| Compound | Symmetry | System | Theory | Remark | Result |
|---|---|---|---|---|---|
| 2H-MoS₂ | - | Mo self-interstitial | r2SCAN+rVV10 with HSE06 band edges | further charges may be stable | (+3/+2) defect level above the top of the valence band 0.27 eV; (+3/+2) defect level below the bottom of the conduction band 1.20 eV; (+2/+1) defect level above the top of the valence band 0.65 eV; (+2/+1) defect level below the bottom of the conduction band 0.82 eV; (+1/-1) defect level above the top of the valence band 1.10 eV; (+1/-1) defect level below the bottom of the conduction band 0.37 eV |
| La₂Pd₂Ge | Immm, #71 | - | r2SCAN | - | average volume per atom 23 A^3/atom |
| Hg₂CdSeS₂(100) surface | Cmc2₁, #36 | terminated by HgS over CdSe, from the bulk band edges | HSE06 | - | surface electron affinity (EA) 4.7 eV |
| luzonite Ga₃AlAs₄ | - | As-site vacancy | r2SCAN with HSE06 band edges | - | (-1/-3) defect level above the top of the valence band 1.37 eV; (-1/-3) defect level below the bottom of the conduction band 0.29 eV |
| Sc₅ZrIn₂ | Pbam, #55 | - | r2SCAN | - | unsigned quadrupole coupling constant (QCC) of In 15.5 MHz; max. NQR freq. (In) 2.58 MHz |
| SiO₂ | C2/m, #12 | - | r2SCAN | has imaginary modes | lowest phonon frequency ω_min (imaginary shown as negative) -32 cm^-1; largest phonon frequency in the Brillouin zone 1262 cm^-1; highest LO phonon frequency at Γ 1261 cm^-1 |
| Y₂PdPt₉ | P4/mmm, #123 | - | r2SCAN | - | average imaginary part of the interband relative permittivity (800–2500 nm) 48 |
| Ba₃FeF₉ | Pnma, #62 | - | HSE06 | - | calculated min. direct gap 5.44 eV |